Formula  Symmetry  System  Theory  Mean isomer shift against a source in SmPd3 [mm/s]
Gd5Bi3  P63/mcm, no. 193  155Gd Mössbauer resonance  r²SCAN+rVV10  0.50